First-principles data

non-crystalline 76ZrO2-15SiO2-9SrO (mol%) by r2SCAN+rVV10 (remark: a learned potential made the glass) -> vibrational entropy at 300 K 2.24 k_B per atom, zero-point energy 72.3 meV/atom
TiTe4 [P4/mcc] by PET-OMAD-S (machine-learned potential) -> lowest optical phonon at the zone centre (negative if imaginary) 63.36 cm⁻¹, mean linear thermal expansion coefficient at 300 K 10.62 10⁻⁶/K, mean Grüneisen parameter at 300 K 0.791, heat capacity at constant pressure at 300 K 121.15 J/(mol K), entropy at 298.15 K 204.10 J/(mol K)
lanthanum nickel phosphide (LaNi8P5) [#59] by r²SCAN -> energy above hull 33 meV/atom, cohesive energy 4.85 eV/atom, states at Fermi level 0.55 per eV per atom, unenhanced Sommerfeld coefficient 18.1 mJ/(mol K²), density 7.19 g/cm³
chalcopyrite copper gallium telluride (CuGaTe2) [#122] by r2SCAN+rVV10 -> isochoric heat capacity (50 K) 40.0 J/(mol K), isochoric heat capacity (100 K) 72.4 J/(mol K), isochoric heat capacity (200 K) 91.2 J/(mol K), isochoric heat capacity (298 K) 95.6 J/(mol K), isochoric heat capacity (600 K) 98.8 J/(mol K), isochoric heat capacity (1000 K) 99.6 J/(mol K)
La6Mg23Bi [Fm-3m] by r²SCAN -> energy above hull 0.0 meV/atom, cohesive energy 2.38 eV/atom, states at Fermi level 0.61 per eV per atom, unenhanced Sommerfeld coefficient 43.2 mJ/(mol K²), density 3.33 g/cm³, formation energy with spin-orbit coupling -0.206 eV/atom
Y4Ru2Pd [R-3m] by r²SCAN -> energy above hull 61 meV/atom, cohesive energy 5.20 eV/atom, states at Fermi level 0.42 per eV per atom, unenhanced Sommerfeld coefficient 7.00 mJ/(mol K²), density 6.99 g/cm³
copper cadmium gallium telluride (CuCd2GaTe4) [#121] by r2SCAN+rVV10 -> isochoric heat capacity (50 K) 94.4 J/(mol K), isochoric heat capacity (100 K) 155.2 J/(mol K), isochoric heat capacity (200 K) 186.4 J/(mol K), isochoric heat capacity (298 K) 193.6 J/(mol K), isochoric heat capacity (600 K) 197.6 J/(mol K), isochoric heat capacity (1000 K) 199.2 J/(mol K)
NbS3SeW [#1] by PBEsol+DMFT -> electronic heat capacity coefficient γ 5.940 mJ/(mol K²)
Cr-Co-Ni compound Cr2CoNi3 [#13] by r²SCAN -> energy above hull 107 meV/atom, cohesive energy 4.18 eV/atom, states at Fermi level 0.98 per eV per atom, unenhanced Sommerfeld coefficient 13.86 mJ/(mol K²), density 8.28 g/cm³
strontium bismuth oxide (Sr4Bi6O19) [#197] by r²SCAN -> vibrational entropy (50 K) 78 J/(mol K), vibrational entropy (100 K) 223 J/(mol K), vibrational entropy (200 K) 487 J/(mol K), vibrational entropy (298 K) 702 J/(mol K), vibrational entropy (600 K) 1151 J/(mol K), vibrational entropy (1000 K) 1505 J/(mol K)
hafnium manganese aluminum silicide (Hf3MnAl3Si2) [#189] by r²SCAN -> energy above hull 94 meV/atom, cohesive energy 5.25 eV/atom, states at Fermi level 0.39 per eV per atom, unenhanced Sommerfeld coefficient 8.37 mJ/(mol K²), density 8.27 g/cm³, formation energy with spin-orbit coupling -0.533 eV/atom
Ca-Zn-In compound Ca3ZnIn2 [#65] by r²SCAN -> energy above hull 26 meV/atom, cohesive energy 2.55 eV/atom, states at Fermi level 0.51 per eV per atom, unenhanced Sommerfeld coefficient 7.20 mJ/(mol K²), density 4.25 g/cm³